DFT results

We ran r2SCAN+rVV10 on a tetragonal PbTiO3(100)/cubic ZnS(110) junction and found that its ideal work of separation (W_sep) is 0.683 J m⁻², its shortest film–substrate distance is 2.04 Å and its interface dipole potential is -0.736 eV.
We ran r2SCAN+rVV10 on R-3c Ga2O3(01-12) on I4/mmm K2HgO2(101) and found that its ideal work of separation (W_sep) is 1.00 J m⁻², its shortest film–substrate distance is 1.92 Å and its interface dipole potential is 4.23 eV.
When a tetragonal Sn(100)/monoclinic NbAs2(20-1) junction, coincidence cell 3 is calculated with r2SCAN+rVV10, the ideal work of separation (W_sep) is 1.30 J m⁻², the shortest film–substrate distance is 2.70 Å and the contact potential difference Φ(film) − Φ(substrate) is -1.02 eV.
When a body-centered tetragonal In(001)/A15 Cr3Si(100) junction is calculated with r2SCAN+rVV10, the ideal work of separation (W_sep) is 2.46 J m⁻², the shortest film–substrate distance is 2.70 Å and the contact potential difference Φ(film) − Φ(substrate) is -0.0771 eV.
When a L21 Co2FeSi(100)/fcc Cu(100) junction is calculated with r2SCAN+rVV10, the ideal work of separation (W_sep) is 3.35 J m⁻², the shortest film–substrate distance is 2.29 Å and the contact potential difference Φ(film) − Φ(substrate) is -0.302 eV.
We ran r2SCAN+rVV10 on a cubic RhSi(111)/hexagonal WSe2(0001) junction (remark: this method failed a lab check: work of separation) and found that its ideal work of separation (W_sep) is 1.12 J m⁻².
When a β-MoTe2(001)/AlB2-type YSi2(11-20) junction is calculated with r2SCAN+rVV10, the ideal work of separation (W_sep) is 0.51 J m⁻², the shortest film–substrate distance is 3.23 Å and the contact potential difference Φ(film) − Φ(substrate) is 0.91 eV.
We ran r2SCAN+rVV10 on a hexagonal LaZn5(10-10)/orthorhombic Cu3Sn(001) junction, coincidence cell 4 and found that its ideal work of separation (W_sep) is 2.23 J m⁻², its shortest film–substrate distance is 2.32 Å and its contact potential difference Φ(film) − Φ(substrate) is -0.604 eV.
We ran r2SCAN+rVV10 on R-3m Bi(01-12) on F-43m AgI(110), fit 3 (remark: this method failed a lab check: work of separation) and found that its ideal work of separation (W_sep) is 0.234 J m⁻².
When Ia-3 Lu2O3(100) on P4/nmm SnO(001) is calculated with r2SCAN+rVV10, the ideal work of separation (W_sep) is 0.68 J m⁻², the shortest film–substrate distance is 2.21 Å and the interface dipole potential is -0.56 eV.
When Fm-3m Ag(111) on Pm-3n Mo3Ga(110), fit 3 is calculated with r2SCAN+rVV10, the ideal work of separation (W_sep) is 2.96 J m⁻², the shortest film–substrate distance is 2.63 Å and the contact potential difference Φ(film) − Φ(substrate) is 0.655 eV.
We ran r2SCAN+rVV10 on a monoclinic TaSb2(001)/monoclinic Ni3Sn4(20-1) junction and found that its ideal work of separation (W_sep) is 2.50 J m⁻², its shortest film–substrate distance is 2.47 Å and its contact potential difference Φ(film) − Φ(substrate) is -0.61 eV.
We ran r2SCAN+rVV10 on P21/c MoO2(010) on Fm-3m Li2S(110), fit 2 (remark: this method failed a lab check: work of separation) and found that its ideal work of separation (W_sep) is 1.01 J m⁻².
When a trigonal CaI2(0001)/rhombohedral RbLaSe2(0001) junction is calculated with r2SCAN+rVV10, the ideal work of separation (W_sep) is 0.151 J m⁻², the shortest film–substrate distance is 3.82 Å and the interface dipole potential is 0.664 eV.
When a trigonal SrMg2As2(10-11)/orthorhombic GeS(100) junction is calculated with r2SCAN+rVV10, the ideal work of separation (W_sep) is 0.58 J m⁻², the shortest film–substrate distance is 2.54 Å and the interface dipole potential is -0.62 eV.
When a monoclinic Ta2O5(100)/trigonal BaSb2O6(10-11) junction is calculated with r2SCAN+rVV10, the ideal work of separation (W_sep) is 1.20 J m⁻², the shortest film–substrate distance is 2.03 Å and the interface dipole potential is 0.839 eV.
We ran r2SCAN+rVV10 on a cubic Laves phase HfMo2(111)/cubic YbHg(111) junction and found that its ideal work of separation (W_sep) is 3.44 J m⁻², its shortest film–substrate distance is 2.99 Å and its contact potential difference Φ(film) − Φ(substrate) is 2.27 eV.
When Pm-3m Ca3BiN(100) on P42/mnm SnO2(100) is calculated with r2SCAN+rVV10, the ideal work of separation (W_sep) is 1.73 J m⁻² and the shortest film–substrate distance is 2.04 Å.
When a hexagonal ZnS(10-10) [4H polytype]/orthorhombic Bi2O2S(110) junction is calculated with r2SCAN+rVV10, the ideal work of separation (W_sep) is 0.662 J m⁻², the shortest film–substrate distance is 2.29 Å and the interface dipole potential is 1.30 eV.
We ran r2SCAN+rVV10 on In(101) in contact with TaN-terminated ε-TaN-type TaN(11−21) and found that its separation work is 1.78 J m⁻², its adhesion work (no more than twice the surface energy of the metal) is 1.03 J m⁻², its contact angle θ is 0 degrees and its interfacial spacing d is 2.29 Å.
When a rhombohedral RbNdSe2(0001)/orthorhombic Al2TiO5(011) junction is calculated with r2SCAN+rVV10, the ideal work of separation (W_sep) is 0.212 J m⁻², the shortest film–substrate distance is 3.00 Å and the interface dipole potential is -1.70 eV.
We ran r2SCAN+rVV10 on a fcc Pt(111)/orthorhombic Y4C5(010) junction and found that its ideal work of separation (W_sep) is 3.93 J m⁻², its shortest film–substrate distance is 2.08 Å and its contact potential difference Φ(film) − Φ(substrate) is 2.66 eV.
When RuAl(110) on YB-ended YB2(11−21) (aluminium diboride structure) is calculated with r2SCAN+rVV10, the separation work is 3.90 J m⁻², the adhesion work (no more than twice the surface energy of the metal) is 3.90 J m⁻², the contact angle θ is 64 degrees and the interfacial spacing d is 1.59 Å.
We ran r2SCAN+rVV10 on a cubic MgSe(100)/tetragonal MgAs4(101) junction and found that its ideal work of separation (W_sep) is 0.488 J m⁻², its shortest film–substrate distance is 2.48 Å and its interface dipole potential is -0.513 eV.
When Au(001) in contact with Hf-terminated HfB2(0001) is calculated with r2SCAN+rVV10, the separation work is 4.47 J m⁻², the adhesion work (no more than twice the surface energy of the metal) is 2.79 J m⁻², the contact angle θ is 0 degrees and the interfacial spacing d is 2.29 Å.
We ran r2SCAN+rVV10 on Fd-3m YRh2(100) on P4/mmm TaRu(111) and found that its ideal work of separation (W_sep) is 4.50 J m⁻², its shortest film–substrate distance is 2.43 Å and its contact potential difference Φ(film) − Φ(substrate) is 0.99 eV.
When a tetragonal Y2BiO2(101)/rhombohedral Al4C3(0001) junction is calculated with r2SCAN+rVV10 (remark: this method failed a lab check: work of separation), the ideal work of separation (W_sep) is 0.909 J m⁻².
When Pnma Sr3SiO(010) on I4/mcm Ba3SiO5(001) is calculated with r2SCAN+rVV10, the ideal work of separation (W_sep) is 2.39 J m⁻², the shortest film–substrate distance is 2.49 Å and the interface dipole potential is 2.94 eV.
We ran r2SCAN+rVV10 on a hexagonal Co(10-11)/orthorhombic YAlO3(110) junction (remark: this method failed a lab check: work of separation) and found that its ideal work of separation (W_sep) is 1.51 J m⁻².
We ran r2SCAN+rVV10 on Fd-3m MgSc2S4(100) on Fm-3m CaO(100) and found that its ideal work of separation (W_sep) is 0.62 J m⁻², its shortest film–substrate distance is 1.96 Å and its interface dipole potential is 2.62 eV.
When an α-W(110)/antifluorite Ir2P(110) junction is calculated with r2SCAN+rVV10, the ideal work of separation (W_sep) is 5.30 J m⁻², the shortest film–substrate distance is 2.58 Å and the contact potential difference Φ(film) − Φ(substrate) is -0.20 eV.
When an orthorhombic Ag2BaSnSe4(001)/orthorhombic ScAlN2(110) [wurtzite (10-10)] junction is calculated with r2SCAN+rVV10, the ideal work of separation (W_sep) is 0.82 J m⁻², the shortest film–substrate distance is 2.14 Å and the interface dipole potential is 1.21 eV.